When MnTi5Te10 (P-1) is calculated with r2SCAN+rVV10, the dNN(Ti–Te) is 2.73 Å and the dNN(Mn–Te) is 2.79 Å.
We ran r2SCAN on CeNiGa (P-62m) and found that its Ce 5d orbital occupancy per atom is 2.6, its centre of gravity of the occupied Ce 5d states with respect to the Fermi energy is -2.46 eV, its Ce 4f orbital occupancy per atom is 1.1, its centre of gravity of the occupied Ce 4f states with respect to the Fermi energy is -0.88 eV, its Ni 3d orbital occupancy per atom is 8.8 and its centre of gravity of the occupied Ni 3d states with respect to the Fermi energy is -2.23 eV.
We ran r2SCAN on Fe2CuGa (#123) and found that its dNN(Cu–Ga) is 2.51 Å and its shortest Fe–Fe distance is 2.51 Å.
When hcp barium (#194) (started as Cmcm) is calculated with PET-OMAD-S (machine-learned potential) (remark: without LO-TO splitting), the top zone-centre optical mode is 68 cm⁻¹.
We ran r2SCAN on AgCd4P11 (#216) and found that its density ρ is 4.18 g/cm^3, its energy above the lowest-energy combination of other phases is 134 meV/atom and its E_coh is 2.81 eV/atom.
We ran r2SCAN with HSE06 band edges on Zn vacancy in ZnGa2Se4 (P-42m) (in the growth that favours it most) and found that its E_form at the VBM (q = +2) is 0.15 eV, its E_form at the VBM (q = +1) is 0.56 eV, its E_form at the VBM (q = 0) is 1.16 eV, its E_form at the VBM (q = -1) is 1.88 eV and its E_form at the VBM (q = -2) is 3.31 eV.
We ran r2SCAN on Ba2CuGeSi2 (#69) and found that its plasma frequency ωp is 1.17 eV, its vF,rms is 3.08 ×10⁵ m/s, its ρ0λ product is 117 ×10⁻¹⁶ Ω m², its smallest intraband plasma frequency is 0.81 eV, its maximum Drude plasma frequency is 1.48 eV and its resistivity scaling figure of merit ρλ for the best axis is 82.3 ×10⁻¹⁶ Ω m².
We ran RPBE on the (101) surface of TmRhGe (Pnma) and found that its RPBE adsorption energy of C is 2.69 eV.
We ran RPA@r2SCAN on ScWN3 (#26) and found that its formation energy from the elements is -0.86 eV/atom.
We ran r2SCAN+rVV10 on C2H10Co2F4N2O6P2 (#15) and found that its total magnetic moment per atom is 0.00 Bohr magnetons per atom.
When the a-BeSiO3–GaN interface is calculated with r2SCAN with hybrid band edges (remark: a learned potential made the glass; this method failed a lab check: barrier for electrons), the CBM of BeSiO3 relative to GaN is 4.298 eV.
We ran HSE06 on V substituting for W (next to 2 Se and 4 Te) in a sheet of W2SeTe3 (1 in 12) (remark: doubtful) and found that its work function Φ is 5.02 eV.
We ran r2SCAN+U on Ba4Mn3TiO12 (#166) and found that its second-order elastic constant C11 is 253 GPa, its second-order elastic constant C12 is 81.2 GPa, its second-order elastic constant C13 is 64.0 GPa, its second-order elastic constant C33 is 297 GPa, its second-order elastic constant C44 is 54.4 GPa and its second-order elastic constant C14 is 4.4 GPa.
When Ti replacing vanadium (next to 3 Ge and 7 Si) in ordered VMoGe1.5Si2.5 (#38) (1 in 6) is calculated with r2SCAN, the mean density of states in a window of roughly ±0.4 eV centred on EF is 0.335 states/eV per atom.
We ran r2SCAN+rVV10 on tungsten oxytetrabromide (#79) and found that its computed nonpolar reference bandgap is 1.19 eV.
When Ge7Si25 (#1) is calculated with r2SCAN, the high-frequency dielectric constant is 12.3, the vibrational part of the static dielectric constant is 0.01, the index of refraction (n) is 3.51, the birefringence magnitude is 0.006, the reflectance in the transparent region below the gap is 0.309 and the electronic dipole polarizability is 125 Å³ per formula unit.
When CoNi12Rh3 (#123) is calculated with r2SCAN, the formation energy from the elements is 0.01 eV/atom.
We ran r2SCAN on YZr5P6 (#12) and found that its incompressibility is 132 GPa.
When Na2(O2)Cl (#12) is calculated with r2SCAN, the depth of the other spin channel's band edge below the valence band maximum is 0.54 eV and the onset of opposite-spin states above the bottom of the conduction band is 3.57 eV.
When ordered Ba0.2Sr0.8O (#12) is calculated with full matrix elements in PBEsol, on HSE06's bands, the μn computed using full matrix elements is 53 cm2/V·s.
When CdVO3 (#140) is calculated with WC, the mean density of states in a window of roughly ±0.2 eV centred on EF is 0.430 states/eV per atom, the spin polarization ratio near the Fermi energy is 63.44 % and the maximum site-projected spin moment is 0.908 μB.
We ran r2SCAN on YNiB2 (#38) (+2.25% uniaxial strain along [100], other dimensions held) and found that its mean density of states in a window of roughly ±0.2 eV centred on EF is 0.551 states/eV per atom, its mean magnitude of the group velocity on the Fermi surface is 2.851 10⁵ m/s, its strain energy per atom is 4.112 meV/atom and its applied uniaxial stress (σ > 0 for tension) is 4.149 GPa.
When Sr2CrMoO6 (P21/c) is calculated with HSE06, the magnitude of the largest Cr magnetic moment within atomic spheres is 2.35 μB and the magnitude of the largest Mo magnetic moment within atomic spheres is 0.48 μB.
When MnFe2In3O9 (Cmcm) is calculated with r2SCAN+U, the largest atomic magnetic moment is 3.85 μB, the net magnetization is 0.26 T and the magnetic energy difference ΔE = E_other − EFM (lowest-energy other order) is -177 meV per magnetic atom.
When ZnBeO2 (I-42d) (temperature: 300, grain: 20, mass of: Zn, mass: 24.3) is calculated with Boltzmann equation in r2SCAN, with Zn's mass set to 24.3, the average lattice thermal conductivity at 300 K for a grain size of 20 nm (BTE, r2SCAN, atomic mass of one element modified) is 10.52 W/mK.
When NaMgAsO4 (#82) is calculated with PBEsol (remark: doubtful), the mh* (harmonic average over directions) is 7.512 m_e.
We ran r2SCAN + SOC on CB electrons in Y4Ti3O12 (#2) (remark: The electrons are so heavy that they may hop rather than move in bands, which the calculation assumes) and found that its Seebeck coefficient at 600 K and a carrier concentration of 1e+18 cm⁻³ is -757 uV/K, its Seebeck coefficient at 600 K and a carrier concentration of 1e+19 cm⁻³ is -559 uV/K, its Seebeck coefficient at 600 K and a carrier concentration of 1e+20 cm⁻³ is -360 uV/K and its Seebeck coefficient at 600 K and a carrier concentration of 1e+21 cm⁻³ is -157 uV/K.
We ran r2SCAN with HSE06 band edges on Mg replacing Cu in LiCuO (#139) and found that its unpaired-electron count n_unp at a net charge of +1 is 0.00 and its unpaired-electron count n_unp at a net charge of 0 is 1.
When Cs3Bi2I6Cl3 (#164) is calculated with r2SCAN+rVV10, the shear elastic modulus is 8 GPa and the modulus of elasticity is 20 GPa.
When TaW14Mo (Cmmm) is calculated with r2SCAN, the principal component of the electric field gradient at the tantalum site is -1.14 ×10²¹ V/m², the (Vxx − Vyy)/Vzz at the Ta site is 0.58, the unsigned quadrupole coupling constant (QCC) of Ta is 87.4 MHz, the position of the highest-frequency peak in the tantalum NQR spectrum is 18.1 MHz, the principal component of the electric field gradient at the molybdenum site is -2.50 ×10²¹ V/m² and the (Vxx − Vyy)/Vzz at the Mo site is 0.23.
We ran PBEsol on CrPd6Ru2 (#71) (remark: doubtful) and found that its total magnetic moment per atom is 0.04 Bohr magnetons per atom.
When the Hf3Ge2/Si(100) interface is calculated with r2SCAN with HSE06 band edges, the electron barrier height is 0.234 eV and the hole barrier height is 0.885 eV.